Calculated properties

| crystal | symmetry | case | functional | result |
|---|---|---|---|---|
| FePd4Cu5 | P4/mmm | - | r2SCAN | E above hull 71 meV per atom; E_coh 4.12 eV atom⁻¹; N(E_F) 0.37 per eV per atom; band-structure Sommerfeld coefficient γ_band 8.8 mJ/(mol K²); D_calc 10.23 g/cm³ |
| trigonal nickel monoselenide (NiSe) | P-3m1 | sheet, 4 layers | PBEsol+DMFT | electronic heat capacity coefficient 5.588 mJ/(mol K²) |